We ran r²SCAN on Sc5MgNi6 (Immm) and found that its mean net atomic charge of Sc from Bader analysis is 1.48 e, its mean net atomic charge of Mg from Bader analysis is 1.54 e and its mean net atomic charge of Ni from Bader analysis is -1.49 e.
We ran r²SCAN+rVV10 on ordered Mg0.2Cd0.8Te (R3m, rhombohedral) and found that its mean net atomic charge of Mg from Bader analysis is 1.60 e, its mean net atomic charge of Cd from Bader analysis is 0.61 e and its mean net atomic charge of Te from Bader analysis is -0.81 e.
We ran r²SCAN on Ag2Cu (P4/nmm, tetragonal) and found that its mean net atomic charge of Cu from Bader analysis is 0.05 e and its mean net atomic charge of Ag from Bader analysis is -0.03 e.
When YTl2RbI6 (R3, rhombohedral) is calculated with r²SCAN+rVV10, the mean net atomic charge of Rb from Bader analysis is 0.83 e, the mean net atomic charge of Tl from Bader analysis is 0.62 e, the mean net atomic charge of Y from Bader analysis is 1.99 e and the mean net atomic charge of I from Bader analysis is -0.68 e.
We ran r²SCAN on TlS2IO8 (C2/m, monoclinic) and found that its mean net atomic charge of Tl from Bader analysis is 0.90 e, its mean net atomic charge of S from Bader analysis is 4.00 e, its mean net atomic charge of I from Bader analysis is 1.74 e and its mean net atomic charge of O from Bader analysis is -1.33 e.
When Sn4Na3Cl12 (Im-3, cubic) is calculated with r²SCAN+rVV10, the mean net atomic charge of Na from Bader analysis is 0.90 e, the mean net atomic charge of Sn from Bader analysis is 1.44 e and the mean net atomic charge of Cl from Bader analysis is -0.71 e.
When rutile hafnium oxide is calculated with r²SCAN, the mean net atomic charge of Hf from Bader analysis is 2.75 e and the mean net atomic charge of O from Bader analysis is -1.38 e.
We ran r²SCAN on Mn2Co2Al7 (C2/m) and found that its mean net atomic charge of Mn from Bader analysis is -2.08 e, its mean net atomic charge of Co from Bader analysis is -2.10 e and its mean net atomic charge of Al from Bader analysis is 1.19 e.
We ran r²SCAN on Ce3LiNa2S6 (C2/m, monoclinic) and found that its mean net atomic charge of Na from Bader analysis is 0.86 e, its mean net atomic charge of Li from Bader analysis is 0.92 e, its mean net atomic charge of Ce from Bader analysis is 1.87 e and its mean net atomic charge of S from Bader analysis is -1.38 e.
When Sc2OCl2 (C2/m, monoclinic) is calculated with r²SCAN+rVV10, the mean net atomic charge of Sc from Bader analysis is 1.46 e, the mean net atomic charge of O from Bader analysis is -1.40 e and the mean net atomic charge of Cl from Bader analysis is -0.76 e.
When Fe3Cl8 (C2/m, monoclinic) is calculated with r²SCAN+U+rVV10, the mean net atomic charge of Fe from Bader analysis is 1.52 e and the mean net atomic charge of Cl from Bader analysis is -0.57 e.
We ran r²SCAN on ordered Rb0.5Na0.5O2 (P-1, triclinic) and found that its mean net atomic charge of Rb from Bader analysis is 0.88 e, its mean net atomic charge of Na from Bader analysis is 0.91 e and its mean net atomic charge of O from Bader analysis is -0.45 e.
When PaLiAt6 (C2, monoclinic) is calculated with r²SCAN+rVV10, the mean net atomic charge of Li from Bader analysis is 0.90 e, the mean net atomic charge of Pa from Bader analysis is 1.98 e and the mean net atomic charge of At from Bader analysis is -0.48 e.
When Mg6In5Sn (Immm) is calculated with r²SCAN, the mean net atomic charge of Mg from Bader analysis is 1.43 e, the mean net atomic charge of In from Bader analysis is -1.38 e and the mean net atomic charge of Sn from Bader analysis is -1.68 e.
We ran r²SCAN+rVV10 on Ni2NbTeSe2 (P2_1/m, monoclinic) and found that its mean net atomic charge of Ni from Bader analysis is 0.01 e, its mean net atomic charge of Nb from Bader analysis is 1.45 e, its mean net atomic charge of Te from Bader analysis is -0.29 e and its mean net atomic charge of Se from Bader analysis is -0.59 e.
We ran r²SCAN on AuRhSr4 (P4/mmm, tetragonal) and found that its mean net atomic charge of Sr from Bader analysis is 1.17 e, its mean net atomic charge of Rh from Bader analysis is -2.54 e and its mean net atomic charge of Au from Bader analysis is -2.13 e.
We ran r²SCAN on Co10ScLa (Pmmm, orthorhombic) and found that its mean net atomic charge of La from Bader analysis is 1.43 e, its mean net atomic charge of Sc from Bader analysis is 1.60 e and its mean net atomic charge of Co from Bader analysis is -0.30 e.
When CrAu14In (Amm2) is calculated with r²SCAN, the mean net atomic charge of Cr from Bader analysis is 0.95 e, the mean net atomic charge of Au from Bader analysis is -0.12 e and the mean net atomic charge of In from Bader analysis is 0.80 e.
We ran r²SCAN on AcC2 (I4/mmm, tetragonal) and found that its mean net atomic charge of Ac from Bader analysis is 1.97 e and its mean net atomic charge of C from Bader analysis is -0.98 e.
We ran r²SCAN on Zn3AuPdIrZr3 (P-6, hexagonal) and found that its mean net atomic charge of Zr from Bader analysis is 1.67 e, its mean net atomic charge of Ir from Bader analysis is -2.07 e, its mean net atomic charge of Pd from Bader analysis is -1.48 e, its mean net atomic charge of Au from Bader analysis is -1.31 e and its mean net atomic charge of Zn from Bader analysis is -0.05 e.
When RaLi4B2N4 (C2/c, monoclinic) is calculated with r²SCAN, the mean net atomic charge of Li from Bader analysis is 0.88 e, the mean net atomic charge of Ra from Bader analysis is 1.51 e, the mean net atomic charge of B from Bader analysis is 2.09 e and the mean net atomic charge of N from Bader analysis is -2.30 e.
When Pt6Ni5 (P1, triclinic) is calculated with r²SCAN, the mean net atomic charge of Ni from Bader analysis is 0.40 e and the mean net atomic charge of Pt from Bader analysis is -0.33 e.
When Nb2HfC2 (Immm, orthorhombic) is calculated with r²SCAN, the mean net atomic charge of Hf from Bader analysis is 1.66 e, the mean net atomic charge of Nb from Bader analysis is 1.23 e and the mean net atomic charge of C from Bader analysis is -2.06 e.
We ran r²SCAN on Rh5FeCr6 (Immm, orthorhombic) and found that its mean net atomic charge of Cr from Bader analysis is 0.71 e, its mean net atomic charge of Fe from Bader analysis is 0.17 e and its mean net atomic charge of Rh from Bader analysis is -0.89 e.
When HfLaN2 (R-3m, rhombohedral) is calculated with r²SCAN, the mean net atomic charge of La from Bader analysis is 1.45 e, the mean net atomic charge of Hf from Bader analysis is 2.30 e and the mean net atomic charge of N from Bader analysis is -1.87 e.
We ran r²SCAN+rVV10 on CH6ClN2NaO2 (Pmn2_1, orthorhombic) and found that its mean net atomic charge of Na from Bader analysis is 0.89 e, its mean net atomic charge of C from Bader analysis is 2.04 e, its mean net atomic charge of O from Bader analysis is -1.30 e, its mean net atomic charge of N from Bader analysis is -1.32 e, its mean net atomic charge of H from Bader analysis is 0.51 e and its mean net atomic charge of Cl from Bader analysis is -0.79 e.
We ran r²SCAN on Pt2AgSe4 (Fd-3m, cubic) and found that its mean net atomic charge of Ag from Bader analysis is 0.29 e, its mean net atomic charge of Pt from Bader analysis is 0.17 e and its mean net atomic charge of Se from Bader analysis is -0.16 e.
We ran r²SCAN+U+rVV10 on WTl3Br8 (Cmc2_1, orthorhombic) and found that its mean net atomic charge of Tl from Bader analysis is 0.75 e, its mean net atomic charge of W from Bader analysis is 1.85 e and its mean net atomic charge of Br from Bader analysis is -0.51 e.
We ran r²SCAN on Y2Ni4ZnAs3 (P-4m2) and found that its mean net atomic charge of Y from Bader analysis is 1.75 e, its mean net atomic charge of Ni from Bader analysis is -0.30 e, its mean net atomic charge of Zn from Bader analysis is 0.05 e and its mean net atomic charge of As from Bader analysis is -0.78 e.
We ran r²SCAN on ScNiB4 (Pbam) and found that its mean net atomic charge of Sc from Bader analysis is 1.69 e, its mean net atomic charge of Ni from Bader analysis is 0.24 e and its mean net atomic charge of B from Bader analysis is -0.48 e.
We ran r²SCAN on HgNaPO4 (Cmcm, orthorhombic) and found that its mean net atomic charge of Na from Bader analysis is 0.90 e, its mean net atomic charge of Hg from Bader analysis is 1.14 e, its mean net atomic charge of P from Bader analysis is 3.85 e and its mean net atomic charge of O from Bader analysis is -1.47 e.
We ran r²SCAN on PdNiSrSi2 (I-4m2, tetragonal) and found that its mean net atomic charge of Sr from Bader analysis is 1.37 e, its mean net atomic charge of Ni from Bader analysis is -0.35 e, its mean net atomic charge of Pd from Bader analysis is -0.95 e and its mean net atomic charge of Si from Bader analysis is -0.04 e.